| crystal | symmetry | case | method | remark | result |
|---|---|---|---|---|---|
| CdSe/MgSe0.5625Te0.4375 on ZnTe(001) | - | - | HSE06 + spin-orbit coupling | - | band offset CBM(MgSe₀.₅₆₂₅Te₀.₄₃₇₅) − CBM(CdSe) 1.427 eV; band offset VBM(CdSe) − VBM(MgSe₀.₅₆₂₅Te₀.₄₃₇₅) 0.027 eV; calculated E_g(CdSe) 1.381 eV; calculated E_g(MgSe₀.₅₆₂₅Te₀.₄₃₇₅) 2.835 eV |
| rhombohedral Cu₂Au₄GaSb (copper gold gallium antimonide) | R3̄m, rhombohedral | - | r2SCAN meta-GGA | - | ΔE_f 0.03 eV/atom |
| cubic CaY₂O₄ (calcium yttrium oxide) | Fd3̄m, cubic | on the lattice of CaLa2O4 | HSE06 hybrid DFT | - | calculated energy band gap 4.96 eV |
| rhombohedral Ba₃CaAl₈ intermetallic | R3m, rhombohedral | - | r2SCAN meta-GGA | - | interband imaginary permittivity ε″ at 0.5 eV 64; interband imaginary permittivity ε″ at 0.75 eV 55; interband imaginary permittivity ε″ at 1 eV 32; interband imaginary permittivity ε″ at 1.25 eV 28; interband imaginary permittivity ε″ at 1.5 eV 29; interband imaginary permittivity ε″ at 2 eV 18 |
| orthorhombic Ni₅In₃Sn₂ intermetallic | Cmcm, orthorhombic | - | DFT (PBEsol) | - | compression modulus 132 GPa |
| tetragonal CaPdAlSi₂ (calcium palladium aluminum silicide) | I4̄m2, tetragonal | - | r2SCAN with the coupling to phonons | - | Sommerfeld coefficient γ (r2SCAN, SOC-corrected where applicable) 3.20 mJ/(mol K²) |
| monoclinic ZnTiNb₂O₈ (zinc titanium niobium oxide) | P2, monoclinic | - | r2SCAN meta-GGA | - | static dielectric constant ε_0 101.0 |
| monoclinic Bi₂TeO₆ | P2₁/c, monoclinic | at 600 K | r2SCAN meta-GGA | - | median v_g (heat carriers, lowest-κ direction) 1.1 km s⁻¹; τ_median of heat carriers along the axis of smallest κ 5.5 ps |
| tetragonal CaFeSn₂O₆ (calcium iron tin oxide) | P4₂/nmc, tetragonal | - | r2SCAN+U | - | 2p orbital population per O atom (occupied states) 5.1; occupied O 2p band center relative to the valence band maximum -3.64 eV |
| orthorhombic BaP₂O₄H₄ | Ccce, orthorhombic | -1% uniaxial strain along [001] | rev-vdW-DF2 | - | electron effective mass m* 0.74 m_e |
| Ba2SrIn2O6 | C2/m | - | HSE06+BSE | - | lowest direct exciton binding energy 0.608 eV; lowest bright exciton energy 2.499 eV |
| β-Al₀.₂₅Ga₁.₇₅O₃/β-Ga₂O₃ interface, strained to β-Al₀.₇₅Ga₁.₂₅O₃ (010) | - | - | a dielectric-dependent hybrid + spin-orbit coupling | this method failed a lab check: barrier for holes | band offset VBM(β-Al₀.₂₅Ga₁.₇₅O₃) − VBM(β-Ga₂O₃) 0.025 eV |
| non-crystalline O₆₆.₆₇Ti₃₃.₃₃ | - | electrons trapped by the film itself, mean over sites | HSE06 hybrid DFT | this method failed its lab check; a learned potential made the glass | effective correlation energy U for charge state -1 0.70 eV |
| monoclinic C₁₂H₁₂O₄ | P2₁, monoclinic | - | r2SCAN+rVV10 | - | electron effective mass m* 4.50 m_e |
| bütschliite K₂Ca(CO₃)₂ | - | - | r2SCAN+rVV10 | - | aggregate shear modulus 23.8 GPa; tensile modulus (isotropic) 62.7 GPa; ν_iso 0.320; single-crystal elastic constant C11 138 GPa; single-crystal elastic constant C12 45.7 GPa; single-crystal elastic constant C13 37.2 GPa |
| rhombohedral ZnRhF₆ (zinc rhodium fluoride) | R3̄, rhombohedral | - | r2SCAN meta-GGA | - | lowest q = 0 optical phonon frequency ν_opt (minus sign if imaginary) 137.0 cm⁻¹ |